First-principles data

rhombohedral ScNb₃O₆ (space group R-3) | GGA-PBE | cell volume V (hexagonal axes, 60 atoms) 829.8 Å³
BeO (space group F-43m) | GGA-PBEsol | cell volume V (Z = 4) 54.57 Å³
B5P3Sb2 (space group R3m) | PBEsol0 | cell volume V (hexagonal axes) 414.5 Å³ | number of formula units Z 3
orthorhombic Ca₄BiSbO (space group Cmcm) | DFT-LDA | cell volume V 684.8 Å³ | number of atoms in the cell 28
orthorhombic Mg₂Ge₂C₂SeS (space group Fmm2) | rSCAN | cell volume V 556.4 Å³ | number of formula units Z 4
Si4H8N2S2 (space group C2/c) | r2SCAN+rVV10+SOC | cell volume V (64 atoms) 880.8 Å³
orthorhombic Rb₃Li₂I₅ (space group Immm) | PBEsol+D3(BJ) | cell volume V 694.8 Å³ | number of formula units Z 2
Na2AgAsTe4 (space group I-4) | rev-vdW-DF2 | cell volume V 511.4 Å³ | number of formula units Z 2
RuCuAl2 (space group Cmmm) | DFT-LDA | cell volume V 203.9 Å³ | number of atoms in the cell 16
monoclinic Rb₂TlCO₃F (space group P2₁/m) | DFT-LDA | cell volume V 268.6 Å³ | number of atoms in the cell 16
monoclinic In₂GaF₅ (space group C2/c) | r2SCAN+rVV10 | cell volume V 531.8 Å³ | number of atoms in the cell 32
orthorhombic TaNbMo₂Se₈ (space group Pmm2) | rev-vdW-DF2 | cell volume V 255.0 Å³ | number of formula units Z 1